Simulation summary

crystal & space group & system & measured & theory & remark & result \\
\hline
Cd2SiAs4 & Pnma & Ge on As's site, site 4c at 0.11 0.25 0.43 & - & HSE06 & - & transition level ε(0/−1) measured from the VBM 0.02 eV; transition level ε(0/−1) measured down from the CBM 0.75 eV \\
MnCuAu2 & Fm-3m & - & - & r2SCAN & - & Im ε_inter at ħω = 3 eV 11; Im ε_inter at ħω = 5 eV 4.4 \\
CsPbBr3(110) (Pm-3m) covered by PbS(110) (Fm-3m), fit 2 & - & - & - & r2SCAN+rVV10 with HSE06 band edges & - & valence band offset ΔE_v (positive if lower in the substrate) -0.112 eV; conduction band offset ΔE_c (positive if lower in the substrate) -0.690 eV \\
Ge3Te5Y8 & No. 166 & - & - & r2SCAN+rVV10 & - & Fermi-level density of states g(E_F) in the presence of SOC 0.26 per eV per atom \\
titanium copper germanide (TiCuGe) & No. 62 & - & - & r2SCAN & - & occupation n_4p per Ge atom 3.5; germanium 4p band centre (filled states only, Fermi level at zero) -3.67 eV \\
Cu-Zn-Al compound Cu7Zn2Al2 & No. 44 & - & - & r2SCAN & - & lightness (L*) 83; a* 3; b* (CIELAB color) 8; CIELAB chroma C* 8 \\
silver beryllium chloride (AgBeCl4) & No. 82 & - & - & r2SCAN+rVV10 & - & nearest-neighbour Be–Cl distance 2.03 Å; nearest-neighbour Ag–Cl distance 2.46 Å \\
zinc blende AsIn & - & Ca dopant on an In site & - & r2SCAN+rVV10, against HSE06's band edges & - & acceptor level above the VBM 0.05 eV; deepest defect level measured from the nearest band edge 0.05 eV \\
rhombohedral LaAlO3 & R-3c & - & band gap 5.6 eV (perovskite) & HSE06 & - & theoretical energy gap 5.31 eV \\
PtCr7N16 & Amm2 & - & - & r2SCAN & - & mean atomic volume 8.6 Å³ per atom \\
Sr-Pd-Ag compound Sr4Pd2Ag3 & No. 12 & - & - & r2SCAN & - & electric field gradient (EFG) V_zz at palladium nuclei 8.38 ×10²¹ V/m²; η_Q(Pd) 0.53; unsigned quadrupole coupling constant (QCC) of Pd 134 MHz; Pd NQR frequency ν_NQR (highest line) 38.2 MHz \\
MnP3O9 & P-1 & - & - & r2SCAN+U & - & E_above_hull 53 meV per atom; density 2.97 g/cm^3 \\
C4H12Cl3CuN2 & No. 15 & - & - & r2SCAN+rVV10 & - & unsigned quadrupole coupling constant (QCC) of Cu 68.4 MHz; Cu NQR frequency ν_NQR (highest line) 34.3 MHz \\
I-4 ZnIn2Se4(100) on Pnma SrZrO3(010), fit 2 & - & - & - & r2SCAN+rVV10 with HSE06 band edges & - & valence band offset ΔE_v (positive if lower in the substrate) 0.134 eV; conduction band offset ΔE_c (positive if lower in the substrate) -3.35 eV \\
Y-Rh-Zn compound YRh4Zn8 & No. 139 & - & - & r2SCAN & - & bare plasma frequency ω_pl 4.57 eV; RMS Fermi velocity 6.42 ×10⁵ m/s; interconnect figure of merit ρλ 16.5 ×10⁻¹⁶ Ω m²; lowest Drude plasma frequency 3.17 eV; largest principal value of ω_p 5.12 eV; product of resistivity and electron mean free path along the most favourable axis 13.5 ×10⁻¹⁶ Ω m² \\
Mg3Be on amorphous SiO2 & - & - & - & r2SCAN with HSE06 band edges & a learned potential made the glass; doubtful & φ_Bp 5.892 eV \\